Computed values

SevenNet-l3i5 (machine-learned potential) gives Cl2CrO2Sr2 (I4/mmm) (remark: not the ground state; without LO-TO splitting) a highest-frequency Γ mode without LO–TO splitting of 600 cm^-1. PET-OMAD-S (machine-learned potential) predicts that GeO8Sn3 (Pmmm) has a wavenumber of the lowest-lying optical phonon at the Brillouin zone centre (negative if imaginary) of 48.72 cm^-1.